Computed values

We ran r2SCAN+rVV10 on PbRb<sub>4</sub>S<sub>12</sub>U<sub>3</sub> in Im-3m and found that its electron band mass is 4.60 m0. We ran r2SCAN+U on Na<sub>4</sub>O<sub>5</sub>Pu in I4/m and found that its Na-site V<sub>zz</sub> is 1.39 ×10²¹ V/m², its sodium electric field gradient (EFG) asymmetry parameter is 0.38, its abs(C<sub>Q</sub>) for Na is 3.50 MHz and its highest-frequency Na NQR line is 1.79 MHz. We ran r²SCAN on Sc4SnC2S in P-6m2 and found that its DOS at the Fermi level is 0.19 per eV per atom. When AlS<sub>3</sub>Y in Pnma is calculated with r²SCAN (remark: without LO-TO splitting), the highest Γ-point phonon frequency is 377 cm-1. When the (0001) surface of Ba2InAlO5 in P63/mmc (ending in BaO over Al, from the bulk band edges) is calculated with r²SCAN, the E<sub>vac</sub> − E<sub>CBM</sub> is 2.26 eV. We ran r²SCAN on the (01-15) surface of Co3InSnS2 in R-3m (ending in half a plane of CoSn over S) and found that its theoretical surface band gap is 0.00 eV. We ran GGA-PBEsol on 1T-palladium diselenide (+1% uniaxial strain along [0001]) and found that its frequency of the lowest Γ-point optical mode (negative values denote imaginary frequencies) is 111.5 cm-1. We ran SCAN on W2CrMn in Fm-3m and found that its formation energy per atom is 0.12 eV/atom.